Simulation summary

Formula, Symmetry, System, Method, Result
Mg2SeTe, P3m1, +4.5% shear strain between [0001] and [1-100], PET-MAD-S 1.6 (machine-learned potential), Tr(κ_L)/3 at 300 K 11.17 W/mK; κ_L perpendicular to c at 300 K 11.75 W/mK; κ_L along the c axis at 300 K 10.01 W/mK; average lattice thermal conductivity of the isotopically pure crystal at 300 K 11.83 W/mK
Zn3Mg4O7, I4/mmm, -, r2SCAN, Tr(κ_L)/3 at 300 K 11.78 W/mK; κ_L perpendicular to c at 300 K 13.58 W/mK; average lattice thermal conductivity of the isotopically pure crystal at 300 K 12.05 W/mK
zinc-blende magnesium selenide, -, -1.2% biaxial strain in the (001) plane, PET-OMAD-S (machine-learned potential), Tr(κ_L)/3 at 300 K 11.89 W/mK; κ_L perpendicular to c at 300 K 11.89 W/mK; κ_L along the c axis at 300 K 11.88 W/mK; average lattice thermal conductivity of the isotopically pure crystal at 300 K 12.46 W/mK
chalcopyrite CuBS2, -, -, PBEsol, Tr(κ_L)/3 at 300 K 12.48 W/mK; κ_L perpendicular to c at 300 K 12.03 W/mK; κ_L along the c axis at 300 K 13.40 W/mK; average lattice thermal conductivity of the isotopically pure crystal at 300 K 12.67 W/mK
InAlN2, P3m1, -, PET-OMAD-S (machine-learned potential), Tr(κ_L)/3 at 300 K 78.36 W/mK; κ_L perpendicular to c at 300 K 87.02 W/mK; κ_L along the c axis at 300 K 61.02 W/mK; average lattice thermal conductivity of the isotopically pure crystal at 300 K 79.26 W/mK